SrTiO3 (R-3c), holes; HSE06+SOC; Seebeck coefficient at 900 K (doping 1e+18 per cm³): 849 μV/K; Seebeck coefficient at 900 K (doping 1e+19 per cm³): 651 μV/K; Seebeck coefficient at 900 K (doping 1e+20 per cm³): 452 μV/K; Seebeck coefficient at 900 K (doping 1e+21 per cm³): 254 μV/K
beta′-Mg₉Si₅, free carriers (electrons); HSE06+SOC; Seebeck coefficient at 900 K (doping 1e+18 per cm³): -42 μV/K; Seebeck coefficient at 900 K (doping 1e+19 per cm³): -94 μV/K; Seebeck coefficient at 900 K (doping 1e+20 per cm³): -207 μV/K; Seebeck coefficient at 900 K (doping 1e+21 per cm³): -85 μV/K
In₂P₂O₇ (P2₁/c, no. 14), free carriers (electrons); r2SCAN+SOC; Seebeck coefficient at 900 K (doping 1e+18 per cm³): -698 μV/K; Seebeck coefficient at 900 K (doping 1e+19 per cm³): -500 μV/K; Seebeck coefficient at 900 K (doping 1e+20 per cm³): -303 μV/K; Seebeck coefficient at 900 K (doping 1e+21 per cm³): -116 μV/K
Ca₅Nb₄O₁₅ (calcium niobium oxide) (P3̄m1, no. 164), free carriers (electrons); r2SCAN+SOC; Seebeck coefficient at 900 K (doping 1e+18 per cm³): -795 μV/K; Seebeck coefficient at 900 K (doping 1e+19 per cm³): -596 μV/K; Seebeck coefficient at 900 K (doping 1e+20 per cm³): -398 μV/K; Seebeck coefficient at 900 K (doping 1e+21 per cm³): -201 μV/K
RbDyS2 (R-3m), holes; HSE06 hybrid DFT; Seebeck coefficient at 900 K (doping 1e+18 per cm³): 715 μV/K; Seebeck coefficient at 900 K (doping 1e+19 per cm³): 517 μV/K; Seebeck coefficient at 900 K (doping 1e+20 per cm³): 322 μV/K; Seebeck coefficient at 900 K (doping 1e+21 per cm³): 150 μV/K
CuAlTeS (I2₁2₁2₁, no. 24), free carriers (electrons); HSE06+SOC; Seebeck coefficient at 900 K (doping 1e+18 per cm³): -468 μV/K; Seebeck coefficient at 900 K (doping 1e+19 per cm³): -275 μV/K; Seebeck coefficient at 900 K (doping 1e+20 per cm³): -115 μV/K
KLi₂As (potassium lithium arsenide) (Pmmn, no. 59), holes; r2SCAN+SOC; Seebeck coefficient at 900 K (doping 1e+18 per cm³): 647 μV/K; Seebeck coefficient at 900 K (doping 1e+19 per cm³): 453 μV/K; Seebeck coefficient at 900 K (doping 1e+20 per cm³): 258 μV/K; Seebeck coefficient at 900 K (doping 1e+21 per cm³): 95 μV/K
SrZn(OH)₄·H₂O (P1̄, no. 2), free carriers (electrons); r2SCAN+SOC; Seebeck coefficient at 900 K (doping 1e+18 per cm³): -539 μV/K; Seebeck coefficient at 900 K (doping 1e+19 per cm³): -342 μV/K; Seebeck coefficient at 900 K (doping 1e+20 per cm³): -159 μV/K
Sb₄Te₃ (R3̄m, no. 166), holes; HSE06+SOC; Seebeck coefficient at 900 K (doping 1e+18 per cm³): 11 μV/K; Seebeck coefficient at 900 K (doping 1e+19 per cm³): 28 μV/K; Seebeck coefficient at 900 K (doping 1e+20 per cm³): 109 μV/K; Seebeck coefficient at 900 K (doping 1e+21 per cm³): 39 μV/K
LiYbAlF6 (P-31c), holes; r2SCAN+SOC (remark: The undoped crystal's own electrons and holes change the coefficient by 10 μV/K or more up to 10²¹ per cm³ at 300 K, up to 10²¹ at 600 K and up to 10²¹ at 900 K, and the second set's often at heavier doping and lower temperature too. Those values, of which some even have their sign reversed, hang on the overlap, and on giving electrons and holes the same relaxation time. r2SCAN can close a real gap; The holes are so heavy that they may hop rather than move in bands, which the calculation assumes); Seebeck coefficient at 900 K (doping 1e+18 per cm³): -60 μV/K; Seebeck coefficient at 900 K (doping 1e+19 per cm³): -60 μV/K; Seebeck coefficient at 900 K (doping 1e+20 per cm³): -61 μV/K; Seebeck coefficient at 900 K (doping 1e+21 per cm³): -68 μV/K
Ba2ZnSbP (P21/m), electrons; r2SCAN+SOC (remark: The undoped crystal's own electrons and holes change the coefficient by 10 μV/K or more up to 10¹⁸ per cm³ at 600 K and up to 10¹⁹ at 900 K, and the second set's often at heavier doping and lower temperature too. Those values, of which some even have their sign reversed, hang on the gap, and on giving electrons and holes the same relaxation time. r2SCAN usually makes a gap too narrow. HSE06 gives these bands a gap of 0.92 eV); Seebeck coefficient at 900 K (doping 1e+18 per cm³): 37 μV/K; Seebeck coefficient at 900 K (doping 1e+19 per cm³): -393 μV/K; Seebeck coefficient at 900 K (doping 1e+20 per cm³): -311 μV/K; Seebeck coefficient at 900 K (doping 1e+21 per cm³): -126 μV/K
SNAS (Sr₃Al₃NbSi₂O₁₄), free carriers (electrons); HSE06+SOC (remark: The electrons are so heavy that they may hop rather than move in bands, which the calculation assumes); Seebeck coefficient at 900 K (doping 1e+18 per cm³): -812 μV/K; Seebeck coefficient at 900 K (doping 1e+19 per cm³): -613 μV/K; Seebeck coefficient at 900 K (doping 1e+20 per cm³): -414 μV/K; Seebeck coefficient at 900 K (doping 1e+21 per cm³): -212 μV/K
TiSnO4 (Cmmm), electrons; r2SCAN+SOC; Seebeck coefficient at 900 K (doping 1e+18 per cm³): -616 μV/K; Seebeck coefficient at 900 K (doping 1e+19 per cm³): -418 μV/K; Seebeck coefficient at 900 K (doping 1e+20 per cm³): -230 μV/K; Seebeck coefficient at 900 K (doping 1e+21 per cm³): -96 μV/K
Ba3BN3 (P4/mmm), holes; r2SCAN+SOC (remark: The undoped crystal's own electrons and holes change the coefficient by 10 μV/K or more up to 10¹⁸ per cm³ at 600 K and up to 10¹⁹ at 900 K, and the second set's often at heavier doping and lower temperature too. Those values hang on the gap, and on giving electrons and holes the same relaxation time. r2SCAN usually makes a gap too narrow. HSE06 gives these bands a gap of 1.31 eV); Seebeck coefficient at 900 K (doping 1e+19 per cm³): 536 μV/K; Seebeck coefficient at 900 K (doping 1e+20 per cm³): 396 μV/K; Seebeck coefficient at 900 K (doping 1e+21 per cm³): 218 μV/K
SrZn2Sb2 (P-3m1), electrons; r2SCAN+SOC (remark: The undoped crystal's own electrons and holes change the coefficient by 10 μV/K or more up to 10¹⁹ per cm³ at 300 K, up to 10¹⁹ at 600 K and up to 10²⁰ at 900 K, and the second set's often at heavier doping and lower temperature too. Those values hang on the overlap, and on giving electrons and holes the same relaxation time. r2SCAN can close a real gap. HSE06 gives these bands a gap of 0.13 eV); Seebeck coefficient at 900 K (doping 1e+18 per cm³): -45 μV/K; Seebeck coefficient at 900 K (doping 1e+19 per cm³): -52 μV/K; Seebeck coefficient at 900 K (doping 1e+20 per cm³): -85 μV/K
InAsO3 (R3m), electrons; r2SCAN+SOC; Seebeck coefficient at 900 K (doping 1e+18 per cm³): -547 μV/K; Seebeck coefficient at 900 K (doping 1e+19 per cm³): -350 μV/K; Seebeck coefficient at 900 K (doping 1e+20 per cm³): -166 μV/K